{"compound": "hexagonal Ra₂SrCl₆", "space_group": "P-62m, #189", "method": "PBE0", "band gap by PBE0 [eV]": 6.42}
{"compound": "monoclinic MgBe₂Cl₆", "space_group": "C2, #5", "method": "PBE0", "band gap by PBE0 [eV]": 7.95}